Formula & Symmetry & Functional & Constant-volume specific heat capacity at 298 K [J g⁻¹ K⁻¹] \\
\hline
Cu4FeGe2S7 & C2 & r²SCAN & 0.463 \\
C₇H₅N (benzonitrile) & No. 7 & r2SCAN+rVV10 & 1.19 \\
AgZnF₃ & No. 148 & r²SCAN & 0.487 \\
BiSeCl (bismuth selenochloride) & No. 62 & r2SCAN+rVV10 & 0.224 \\
K2AgAs & Cmcm & r2SCAN+rVV10 & 0.372 \\
Na2LiIrO4 & P2/m & r²SCAN & 0.504 \\
BaSr2(PO4)2 & R-3m & r²SCAN & 0.456 \\